First-principles data

At the DFT-PBEsol level, Ge11C [P3m1] shows a volume of the unit cell (Z = 1) of 253.8 Å³.
According to DFT (r2SCAN), FeRuAl2 [No. 139] has a cell volume V of 205.1 Å³, a number of formula units Z of 4 and a volume per atom of 12.82 Å³.
At the r2SCAN+U level, Sc2GaTiO6 [No. 148] shows a cell volume V (hexagonal axes) of 754.8 Å³ and a number of formula units Z of 6.
At the PET-OMat-S (machine-learned potential) level, Mn2Fe5Co [No. 12] shows a volume of the unit cell (Z = 2) of 180.5 Å³.
At the DFT (r2SCAN) level, Mn2BeB2 [No. 127] shows a unit cell volume (Z = 2) of 76.50 Å³.
According to PW91, NaO2 [P42/mnm] has a cell volume (Z = 2) of 81.75 Å³.
According to r2SCAN+U, LiNiF4 [No. 35] has a conventional cell volume of 369.7 Å³ and a number of atoms in the cell of 36.
At the DFT-PBEsol level, Ga3Al2PAs4 [No. 160] shows a unit cell volume (hexagonal axes) of 666.2 Å³ and a number of atoms in the cell of 30.
At the DFT-PBE level, Sm3Fe3B2C3 [No. 194] shows a volume of the conventional unit cell (Z = 2) of 314.4 Å³ and a volume per atom of 14.29 Å³.
At the GAM level, TaAs2 [No. 2] shows a volume of the unit cell (Z = 2) of 107.1 Å³ and a volume per atom of 17.85 Å³.
At the MACE-MPA-0 (machine-learned potential) level, Mg2In2O5 [R3m] shows a unit cell volume (hexagonal axes) of 361.7 Å³ and a number of atoms in the cell of 27.
According to SevenNet-l3i5 (machine-learned potential), AlBP2 [No. 115] has a cell volume V (Z = 1) of 59.45 Å³.
According to WC, BaTiV2O8 [No. 164] has a cell volume V (Z = 1) of 183.8 Å³ and a volume per atom of 15.32 Å³.
According to r2SCAN+rVV10, Y5AsTe4 [No. 166] has a cell volume (hexagonal axes) of 840.0 Å³ and a number of formula units Z of 3.
At the DFT (LDA) level, Cd3Br4Cl2 [P-1] shows a volume of the unit cell of 236.7 Å³ and a number of formula units Z of 1.
At the DFT (r2SCAN) level, Li2Cu2GeO5 [No. 5] shows a unit-cell volume of 212.2 Å³, a number of formula units Z of 2 and a volume per atom of 10.61 Å³.
According to DFT (r2SCAN), Ca3ZrPd4 [No. 123] has a unit cell volume of 167.9 Å³ and a number of atoms in the cell of 8.
According to rev-vdW-DF2, WMo2VTe8 [No. 6] has a unit cell volume of 309.1 Å³ and a number of atoms in the cell of 12.
At the hybrid DFT (HSE06) level, MgBe3S2Te2 [No. 38] shows a volume of the conventional unit cell of 323.5 Å³ and a number of formula units Z of 2.
According to DFT-PBEsol, WP [No. 187] has a volume of the conventional unit cell (Z = 1) of 28.55 Å³.
According to DFT-PBEsol, CaMg2Ag3 [P4/mmm] has a conventional cell volume of 119.0 Å³, a number of formula units Z of 1 and a volume per atom of 19.83 Å³.
According to r2SCAN+rVV10, Mg3BiN [No. 221] has a unit-cell volume of 84.25 Å³ and a number of formula units Z of 1.
According to DFT-PBEsol, Nb3WMo2 [No. 65] has a conventional cell volume (12 atoms) of 196.2 Å³.
At the r2SCAN+U level, Ba3NiO4 [No. 131] shows a volume of the conventional unit cell (16 atoms) of 283.2 Å³.